Within r2SCAN, tetragonal Zn2GeS4 [I-4, tetragonal] is found to have a unit cell volume (Z = 2) of 289.2 Å³ and a volume per atom of 20.66 Å³.
rhombohedral InGaZnO4 [R3m, rhombohedral] was studied in LDA, where its unit cell volume (hexagonal axes) equals 238.8 Å³ and its number of formula units Z equals 3.
Within r2SCAN, tetragonal Ru2NbSn [I4/mmm, tetragonal] is found to have a unit cell volume (Z = 2) of 128.9 Å³ and a volume per atom of 16.11 Å³.
Within r2SCAN, Mg3VO4 [R-3m] is found to have a unit cell volume (hexagonal axes, Z = 3) of 225.8 Å³.